Simulation summary

crystal  space group  system  functional  transition level above valence band (+1/0) [eV]  transition level below conduction band (+1/0) [eV]
Si2Se  Cmcm, orthorhombic  point defect I_Se  HSE06 hybrid DFT  0.45  0.06